Crystal, Symmetry, Case, measured, Theory, Result
Pd3Mg, R-3m, -, -, PBEsol+DMFT, maximum dynamically screened moment of a d shell in the paramagnetic state 0.049 μ_B; max. d-shell μ_inst 0.534 μ_B; quasiparticle mass enhancement 1.067
BaCdO2, Pnma, -, -, r2SCAN+rVV10, net magnetic moment μ 0.0 μB per atom
YNi2Al3, P6/mmm, -, -, r2SCAN, ΔHf -0.7 eV/atom
Ru4TeSe7, R3, -, -, HSE06, theoretical minimum direct band gap 1.26 eV; theoretical Eg^SOC 1.02 eV
NaCa2YCl8, P2/m, -, -, HSE06, theoretical band gap 6.2 eV
InGaO3 II, -, -, "InGaO3 (β-Ga2O3 type, C2/m): band gap 3.3 eV (approximate)", r2SCANh, theoretical band gap 3.2 eV
SNF, P-42_1c, -, -, r2SCANh, theoretical band gap 4.6 eV
BaVN2, Cmce, at 600 K, -, r2SCAN, cubic anharmonic force as a percentage of the harmonic force at classical thermal displacements 21; percentage contribution of four-phonon processes to the scattering of heat-carrying phonons 16; tunnelling contribution as a percentage of thermal conductivity 18